formula, symmetry, method, remark, result
α-TiO, -, r²SCAN+U, -, total spin moment 0.00 μB/formula unit
LiPuBe2H8, #147, r2SCAN meta-GGA, -, net moment 5.00 μB/formula unit
HfWC2, #141, r2SCAN meta-GGA, -, net moment per formula unit 0.00 μB
dibasic lead sulfate (Pb3O2(SO4)), #11, r2SCAN meta-GGA, -, total magnetic moment per formula unit 0.00 μB
CrAs, #194, r2SCAN meta-GGA, other calculations of this phase find no net moment, magnetic moment 3.03 μB per formula unit
CaAl2O4, P21/m, HSE06 hybrid DFT, -, total spin moment 0.00 μB/formula unit
Zr2Fe3Ga, #194, DFT (PBEsol), other calculations of this phase find no net moment, net magnetic moment 3.61 μB/formula unit
BaCaY2S5, #11, r2SCAN meta-GGA, -, net magnetic moment 0.00 μB/formula unit
MgMnRu2, #166, HSE06 hybrid DFT, another spin order may be lower, magnetic moment 1.46 μB/formula unit
ThHf4N6, #63, r²SCAN+rVV10, -, magnetic moment per formula unit 0.00 μB
PbAmI4, #12, r²SCAN+rVV10, -, net moment 0.00 μB per formula unit
HfZrTiSi4SbSe, #38, r2SCAN meta-GGA, -, magnetic moment 0.00 μB per formula unit